DFT results

| Compound | Symmetry | Functional | Result |
|---|---|---|---|
| trigonal CaY2Se3 | P-3m1 | DFT (r2SCAN) | resistivity times mean free path along worst axis 125 ×10⁻¹⁶ Ω m² |
| Rh4Pt5Zn | P4/mmm | DFT (r2SCAN) | field gradient Vzz (Zn) -3.17 ×10²¹ V/m²; field gradient's asymmetry (Zn) 0.00; quadrupole coupling size (Zn) 9.36 MHz; highest NQR line (Zn) 2.81 MHz |
| orthorhombic ZnAsP | I212121 | DFT (r2SCAN) | mean electron effective mass 0.23 electron masses |
| cubic Dy4Sb3 | I-43d | r2SCAN+rVV10 | formation energy -1.20 eV per atom |